Calculations on Mg$_3$Y$_3$AuSi$_2$ (space group P$\bar{6}$2m, hexagonal) with PBEsol yield a unit-cell volume of 189.9 Å³ and a number of formula units Z of 1.
Calculations on KAgPdCl6 (space group R3) with r²SCAN+rVV10 yield a volume of the conventional unit cell (hexagonal axes) of 676.6 Å³ and a number of atoms in the cell of 27.
Calculations on KCuMoS$_4$ (space group P4/n, tetragonal) with r²SCAN yield a cell volume of 363.9 Å³ and a number of atoms in the cell of 14.
With r²SCAN, we obtain for Y$_2$Co$_2$Zn (space group Immm, orthorhombic) a cell volume V of 186.2 Å³, a number of atoms in the cell of 10 and a volume per atom of 18.62 Å³.
With PBEsol, we obtain for Mg4La2NdAg4 (space group Immm) a volume of the conventional unit cell of 529.2 Å³, a number of formula units Z of 2 and a volume per atom of 24.05 Å³.
Calculations on zinc-blende CdSe (space group F$\bar{4}$3m, cubic) with MACE-MPA-0 (machine-learned potential) yield a cell volume of 242.4 Å³ and a number of atoms in the cell of 8.
Calculations on Fe$_2$SeS$_2$ (space group C2/c, monoclinic) with r²SCAN+rVV10 yield a unit cell volume of 1502 Å³ and a number of formula units Z of 16.
With r²SCAN, we obtain for WMo$_2$N (space group Pmma, orthorhombic) a unit cell volume (Z = 20) of 1038 Å³ and a volume per atom of 12.97 Å³.
Calculations on LaAgMo$_2$O$_8$ (space group I$\bar{4}$, tetragonal) with r²SCAN+rVV10 yield a unit cell volume of 328.2 Å³ and a number of atoms in the cell of 24.
Calculations on Ga$_3$AlSb$_4$ (space group Pmm2, orthorhombic) with LDA yield a unit cell volume (8 atoms) of 224.3 Å³ and a volume per atom of 28.04 Å³.
Calculations on Si3C (space group Pmn21) with PBE yield a conventional cell volume (Z = 2) of 119.2 Å³ and a volume per atom of 14.90 Å³.
Calculations on Li5V4O9 (space group Cm) with r²SCAN+U yield a volume of the unit cell (Z = 2) of 310.3 Å³ and a volume per atom of 8.620 Å³.
Calculations on HfVSn (space group I4/mmm, tetragonal) with r²SCAN+SOC yield a cell volume (Z = 4) of 229.6 Å³.
Calculations on Ag$_2$AuNTe$_4$ (space group P$\bar{4}$2$_1$m, tetragonal) with LDA yield a cell volume V (Z = 2) of 402.6 Å³.
Calculations on La$_6$AuGe$_2$ (space group Immm, orthorhombic) with r²SCAN yield a unit cell volume (Z = 4) of 1118 Å³.
With PET-OMat-S (machine-learned potential), we obtain for CoNi2Al3 (space group P2/m) a conventional cell volume (Z = 2) of 142.9 Å³ and a volume per atom of 11.91 Å³.
With SCC-DFTB (tight binding), we obtain for Ag (space group Fm-3m) a cell volume V of 77.06 Å³ and a number of atoms in the cell of 4.
With vdW-DF2, we obtain for cubic double perovskite Sr$_2$AlTaO$_6$ a unit-cell volume (40 atoms) of 504.0 Å³ and a volume per atom of 12.60 Å³.
Calculations on B1 MgO with PBE0 yield a unit-cell volume of 74.24 Å³ and a number of atoms in the cell of 8.
Calculations on MoSSe (space group P$\bar{3}$m1, trigonal) with PBE+D3(BJ) yield a unit-cell volume of 110.9 Å³, a number of formula units Z of 2 and a volume per atom of 18.48 Å³.
With r²SCAN+rVV10, we obtain for MgSc$_5$Se$_8$ (space group F$\bar{4}$3m, cubic) a cell volume of 1391 Å³ and a number of formula units Z of 4.
Calculations on LaAu$_3$CdIn$_3$ (space group Pmm2, orthorhombic) with r²SCAN yield a unit cell volume of 189.5 Å³ and a number of formula units Z of 1.
Calculations on Ni$_2$PBr (space group P$\bar{6}$m2, hexagonal) with r²SCAN yield a conventional cell volume of 61.10 Å³ and a number of formula units Z of 1.
Calculations on Ga$_2$HfZrP$_4$F$_2$ (space group Imm2, orthorhombic) with PET-MAD-S 1.6+D3(BJ) (machine-learned potential) yield a volume of the conventional unit cell (20 atoms) of 373.6 Å³.